With r²SCAN, we obtain for L12 Cu3Al (for T = 600 K) a frequency below which heat is carried (50%) of 89 cm-1 and a frequency below which heat is carried (90%) of 159 cm-1.